monoclinic BaSe2S [P21]; r2SCAN meta-GGA; magnetic moment 0.00 μB per formula unit
trigonal Zr9SiTe15 [P3m1]; r2SCAN meta-GGA; net moment per formula unit 0.00 μB